crystal; symmetry; system; theory; remark; result
Nb2Cr4Si3C3; C2/c; -; r²SCAN; -; "distance to the convex hull 82 meV atom⁻¹; cohesive energy per atom 5.59 eV/atom; density of states at the Fermi level 0.54 per eV per atom; unenhanced Sommerfeld coefficient γ 15.2 mJ/(mol K²); crystal density 6.31 g/cm3"
KBaZnF₆; P312; -; r²SCAN; -; "distance to the convex hull 116 meV atom⁻¹; cohesive energy per atom 3.94 eV/atom; density of states at the Fermi level 0.65 per eV per atom; unenhanced Sommerfeld coefficient γ 13.77 mJ/(mol K²); crystal density 3.68 g/cm3"
ThReI; R3̄m; -; r²SCAN+rVV10; -; "distance to the convex hull 0.0 meV atom⁻¹; cohesive energy per atom 6.00 eV/atom; density of states at the Fermi level 0.52 per eV per atom; unenhanced Sommerfeld coefficient γ 3.66 mJ/(mol K²); crystal density 9.74 g/cm3; heat of formation with spin-orbit effects included -0.712 eV/atom"
CaSc5Bi6; C2/m; -; r²SCAN+rVV10; -; "distance to the convex hull 20 meV atom⁻¹; cohesive energy per atom 4.07 eV/atom; density of states at the Fermi level 0.19 per eV per atom; unenhanced Sommerfeld coefficient γ 5.5 mJ/(mol K²); crystal density 7.58 g/cm3; heat of formation with spin-orbit effects included -0.848 eV/atom"
amorphous Si94Ca6 oxynitride with 52% N; -; -; r²SCAN+rVV10; a learned potential made the glass; "vibrational entropy (300 K) 1.41 k_B per atom; ZPVE 107 meV atom⁻¹"
Ni₃In with 1 of 6 In atoms replaced by Ga; -; -; r²SCAN; -; "relative formation volume -12.40 %; enthalpy of formation -0.0819 eV/atom; E_hull (compound itself excluded from the hull) 0.0571 eV/atom"
TaTiSi; P4/nmm; -; PBEsol+DMFT; -; Sommerfeld parameter γ 4.479 mJ/(mol K²)
Na₃InPu₃Se₈; R3̄m; -; r²SCAN+rVV10; -; "distance to the convex hull 38 meV atom⁻¹; cohesive energy per atom 4.09 eV/atom; density of states at the Fermi level 0.57 per eV per atom; unenhanced Sommerfeld coefficient γ 20.2 mJ/(mol K²); crystal density 6.33 g/cm3; heat of formation with spin-orbit effects included -1.500 eV/atom"
Cr₃Ge; Fm3̄m; +0.5% equibiaxial strain in (111); PBEsol+DMFT; -; Sommerfeld parameter γ 16.256 mJ/(mol K²)
FeNiB; Pnma; -; r²SCAN; -; "distance to the convex hull 7 meV atom⁻¹; cohesive energy per atom 5.43 eV/atom; density of states at the Fermi level 0.38 per eV per atom; unenhanced Sommerfeld coefficient γ 2.67 mJ/(mol K²); crystal density 7.69 g/cm3"
2H-CuInO2; P63/mmc; -; r²SCAN; -; "vibrational entropy at 50 K 10.4 J/(mol K); vibrational entropy at 100 K 30.4 J/(mol K); vibrational entropy at 200 K 66.8 J/(mol K); vibrational entropy at 298 K 96.0 J/(mol K); vibrational entropy at 600 K 157.6 J/(mol K); vibrational entropy at 1000 K 206.8 J/(mol K)"
RhAsO₄; I4₁md; -; r²SCAN; -; "heat capacity Cv at 50 K 9.0 J/(mol K); heat capacity Cv at 100 K 36.0 J/(mol K); heat capacity Cv at 200 K 78.6 J/(mol K); heat capacity Cv at 298 K 105.0 J/(mol K); heat capacity Cv at 600 K 135.0 J/(mol K); heat capacity Cv at 1000 K 144.0 J/(mol K)"
CrIr₅As; P4/mmm; with the lattice vectors of CrPt₅As; PBEsol+DMFT; -; Sommerfeld parameter γ 14.693 mJ/(mol K²)
Ir₃Co₄; I4/mmm; -; PBEsol+DMFT; -; Sommerfeld parameter γ 97.37 mJ/(mol K²)
Sr₃LaNb₃O₁₂; R3; -; r²SCAN; -; "heat capacity Cv at 50 K 76 J/(mol K); heat capacity Cv at 100 K 182 J/(mol K); heat capacity Cv at 200 K 312 J/(mol K); heat capacity Cv at 298 K 376 J/(mol K); heat capacity Cv at 600 K 443 J/(mol K); heat capacity Cv at 1000 K 462 J/(mol K)"
TaRhIrGa; I-4m2; -; r²SCAN; -; "distance to the convex hull 0.0 meV atom⁻¹; cohesive energy per atom 6.54 eV/atom; density of states at the Fermi level 0.19 per eV per atom; unenhanced Sommerfeld coefficient γ 1.76 mJ/(mol K²); crystal density 15.28 g/cm3; heat of formation with spin-orbit effects included -0.700 eV/atom"
CdZn₃Te₄; P4̄3m; -; r²SCAN+rVV10; -; "heat capacity Cv at 50 K 88.8 J/(mol K); heat capacity Cv at 100 K 152.0 J/(mol K); heat capacity Cv at 200 K 185.6 J/(mol K); heat capacity Cv at 298 K 192.8 J/(mol K); heat capacity Cv at 600 K 197.6 J/(mol K); heat capacity Cv at 1000 K 199.2 J/(mol K)"
Sc₂RhIr; Fm3̄m; -; r²SCAN; -; "distance to the convex hull 0.0 meV atom⁻¹; cohesive energy per atom 6.27 eV/atom; density of states at the Fermi level 0.27 per eV per atom; unenhanced Sommerfeld coefficient γ 2.52 mJ/(mol K²); crystal density 9.66 g/cm3; heat of formation with spin-orbit effects included -1.101 eV/atom"
Gd5Y3O12; I212121; -; r²SCAN; -; "heat capacity Cv at 50 K 66 J/(mol K); heat capacity Cv at 100 K 178 J/(mol K); heat capacity Cv at 200 K 340 J/(mol K); heat capacity Cv at 298 K 410 J/(mol K); heat capacity Cv at 600 K 474 J/(mol K); heat capacity Cv at 1000 K 490 J/(mol K)"
Mg₁₄ZnNiO₁₆; P4/mmm; -; r²SCAN+U; -; "heat capacity Cv at 50 K 19 J/(mol K); heat capacity Cv at 100 K 144 J/(mol K); heat capacity Cv at 200 K 438 J/(mol K); heat capacity Cv at 298 K 595 J/(mol K); heat capacity Cv at 600 K 739 J/(mol K); heat capacity Cv at 1000 K 774 J/(mol K)"
KSrReH₉; Pnma; -; r²SCAN; -; "distance to the convex hull 59 meV atom⁻¹; cohesive energy per atom 2.92 eV/atom; density of states at the Fermi level 0.12 per eV per atom; unenhanced Sommerfeld coefficient γ 3.5 mJ/(mol K²); crystal density 4.13 g/cm3; heat of formation with spin-orbit effects included -0.309 eV/atom"
ZrTiMn₁₁; Cm; -; r²SCAN; -; "distance to the convex hull 72 meV atom⁻¹; cohesive energy per atom 3.52 eV/atom; density of states at the Fermi level 0.47 per eV per atom; unenhanced Sommerfeld coefficient γ 14.3 mJ/(mol K²); crystal density 6.24 g/cm3"
CaFe₂Si₂; I4/mmm; -; PBEsol+DMFT; -; Sommerfeld parameter γ 45.195 mJ/(mol K²)
MgSiN₂; P3m1; -; r²SCAN; -; entropy at 298.15 K 45.24 J/(mol K)
Bi₂O₂Te; Fmmm; -; PBEsol; -; "average linear thermal expansion coefficient at 300 K 17.51 ×10⁻⁶ K⁻¹; Grüneisen parameter at 300 K 2.163; heat capacity at constant pressure (300 K) 117.90 J/(mol K); entropy at 298.15 K 180.65 J/(mol K)"
GdCu; Pm3̄m; -; r²SCAN; -; "distance to the convex hull 22 meV atom⁻¹; cohesive energy per atom 4.12 eV/atom; density of states at the Fermi level 0.51 per eV per atom; unenhanced Sommerfeld coefficient γ 2.40 mJ/(mol K²); crystal density 8.63 g/cm3"
Sc₄RhCo₂Hg; R3̄m; -1.2% equibiaxial strain in (0001); PBEsol+DMFT; -; Sommerfeld parameter γ 15.552 mJ/(mol K²)
Zr₂MnIn; P4/mmm; -; PBEsol+DMFT; -; Sommerfeld parameter γ 5.252 mJ/(mol K²)
Ba₂SrCaTe₄; P2/m; -; r²SCAN+rVV10; -; "vibrational entropy at 50 K 67.2 J/(mol K); vibrational entropy at 100 K 167.2 J/(mol K); vibrational entropy at 200 K 293.6 J/(mol K); vibrational entropy at 298 K 370.4 J/(mol K); vibrational entropy at 600 K 508.8 J/(mol K); vibrational entropy at 1000 K 610.4 J/(mol K)"
ZrFe₄In; F4̄3m; -; r²SCAN; -; "distance to the convex hull 43 meV atom⁻¹; cohesive energy per atom 4.57 eV/atom; density of states at the Fermi level 1.04 per eV per atom; unenhanced Sommerfeld coefficient γ 14.76 mJ/(mol K²); crystal density 8.05 g/cm3"
Cr2Pd9Bi; P4/mmm; -; r²SCAN; -; "distance to the convex hull 10 meV atom⁻¹; cohesive energy per atom 4.02 eV/atom; density of states at the Fermi level 0.99 per eV per atom; unenhanced Sommerfeld coefficient γ 28.0 mJ/(mol K²); crystal density 11.3 g/cm3; heat of formation with spin-orbit effects included -0.158 eV/atom"
Mn₂C; I4/mcm; -; PBEsol+DMFT; -; Sommerfeld parameter γ 26.121 mJ/(mol K²)